HSE gives CrS3Si in R-3 a theoretical layer band gap of 2.61 eV.